Calculated properties

When Ca2MnTiO6 in P21/c is calculated with DFT-r2SCAN, the total magnetic moment per formula unit is 0.00 μB.

We ran SCAN+rVV10 on TiWAl$_{10}$ in P312 (remark: doubtful; another spin order may be lower) and found that its total magnetic moment per formula unit is 1.31 μB.

We ran DFT-r2SCAN on Dy5BS4 in I4/m (remark: 4f moments left out) and found that its total magnetic moment per formula unit is 0.00 μB.

We ran DFT (LDA) on RuRhFe$_2$P$_4$ in Pm and found that its total magnetic moment per formula unit is 0.00 μB.

When Hf$_3$Ti$_3$C$_2$N$_3$ in P2$_1$/m is calculated with DFT-r2SCAN, the total magnetic moment per formula unit is 0.00 μB.

We ran DFT-r2SCAN on Ag$_3$Au$_3$In in P6$_3$/m and found that its total magnetic moment per formula unit is 0.00 μB.

When CaY$_{15}$O$_{24}$ in C2 is calculated with DFT-r2SCAN, the total magnetic moment per formula unit is 1.00 μB.

When Mn$_2$Rh$_5$Cu in I4/mmm is calculated with DFT-r2SCAN (remark: not the ground state), the total magnetic moment per formula unit is 0.79 μB.

When Ag2In2Te3S in C2 is calculated with DFT-r2SCAN, the total magnetic moment per formula unit is 0.00 μB.

When Fe$_3$C$_4$H$_6$S$_3$ in C2/m is calculated with DFT-PBEsol, the total magnetic moment per formula unit is 0.00 μB.

We ran SCAN+rVV10 on TiTe2 in I4/mmm (remark: another spin order may be lower) and found that its total magnetic moment per formula unit is 1.42 μB.

We ran DFT-HSE06 on wurtzite aluminum arsenide and found that its total magnetic moment per formula unit is 0.00 μB.